DFT results

α-copper gallium oxide / HISS / minimum optical phonon frequency ω$_{min}$ at the Γ point (imaginary modes negative) 132.4 cm-1
potassium fluoride (P6$_{3}$/mmc, no. 194) / DFT (r2SCAN) / minimum optical phonon frequency ω$_{min}$ at the Γ point (imaginary modes negative) 86.91 cm-1
ZrSnCl$_{6}$ (R$\bar{3}$, no. 148) / r²SCAN+D3(BJ) / minimum optical phonon frequency ω$_{min}$ at the Γ point (imaginary modes negative) 48.21 cm-1 / mean high-frequency relative permittivity 4.434 / static refractive index n(0) averaged over directions 2.106
MgSc2In (P4/mmm) / DFT (r2SCAN) / minimum optical phonon frequency ω$_{min}$ at the Γ point (imaginary modes negative) 136.6 cm-1 / phonon-limited in-plane resistivity ρ$_{ab}$ at 300 K 22.26 μΩ·cm / e-ph resistivity at 300 K (I ∥ c) 29.28 μΩ·cm / EPC constant λ 0.176 / electron MFP at 300 K 8.588 nm
RaSr2Se3 (P-3m1), +2% biaxial strain in the (11-20) plane, other dimensions held / DFT (PBEsol) / minimum optical phonon frequency ω$_{min}$ at the Γ point (imaginary modes negative) 52.75 cm-1 / mean high-frequency relative permittivity 5.349 / static refractive index n(0) averaged over directions 2.313
InAg$_{2}$Ni (I4/mmm, no. 139) / DFT (r2SCAN) / minimum optical phonon frequency ω$_{min}$ at the Γ point (imaginary modes negative) 85.00 cm-1
Al$_{2}$ScLaO$_{6}$ (Imm2, no. 44) / MACE-MPA-0 (machine-learned potential) / minimum optical phonon frequency ω$_{min}$ at the Γ point (imaginary modes negative) -117.0 cm-1
FeScBa$_{2}$O$_{6}$ (Fm$\bar{3}$m, no. 225) / AM05 (remark: not the ground state) / minimum optical phonon frequency ω$_{min}$ at the Γ point (imaginary modes negative) 125.9 cm-1